At the r2SCAN+rVV10 level, lead uranium chloride (Pb2UCl8) (C2/m, No. 12) shows a net spin moment of 0.2 μB per atom.

At the r2SCAN meta-GGA level, intermetallic La2PdGa4Al3 (P-4m2, No. 115) shows a theoretical energy band gap of 0.0 eV.